Calculated properties

| crystal | method | result |
|---|---|---|
| GaSb–In0.25Al0.75As0.5625Sb0.4375 heterointerface on GaSb(001) | HSE06 with spin–orbit coupling | electron barrier from the first layer into the second 0.188 eV; hole barrier from the first layer into the second 0.545 eV; calculated first layer's gap 0.589 eV; calculated second layer's gap 1.32 eV |
| ZnTe–CdSSe (93.75% Se) heterointerface on ZnTe(001) | HSE06 with spin–orbit coupling | electron barrier from the first layer into the second -1.376 eV; hole barrier from the first layer into the second 0.800 eV; calculated first layer's gap 1.989 eV; calculated second layer's gap 1.413 eV |
| In0.6875Al0.125Ga0.1875As/GaSb on GaSb(001) | HSE06 with spin–orbit coupling | electron barrier from the first layer into the second 0.713 eV; hole barrier from the first layer into the second -0.525 eV; calculated first layer's gap 0.401 eV; calculated second layer's gap 0.589 eV |
| Al0.8125Ga0.1875As0.375Sb0.625–InAsSb (18.75% Sb) heterointerface on GaSb(001) | HSE06 with spin–orbit coupling | electron barrier from the first layer into the second -1.093 eV; hole barrier from the first layer into the second -0.067 eV; calculated first layer's gap 1.271 eV; calculated second layer's gap 0.111 eV |
| β-(Al0.375Ga0.625)2O3–β-Ga2O3 heterointerface on β-Ga2O3(−201) | a dielectric-dependent hybrid with spin–orbit coupling | electron barrier from the first layer into the second -0.594 eV; calculated first layer's gap 5.731 eV; calculated second layer's gap 5.050 eV |
| HgCdS (43.75% Hg)–CdSSe (37.5% Se) heterointerface on InP(001) | HSE06 with spin–orbit coupling | electron barrier from the first layer into the second 0.469 eV; hole barrier from the first layer into the second -0.001 eV; calculated first layer's gap 1.268 eV; calculated second layer's gap 1.736 eV |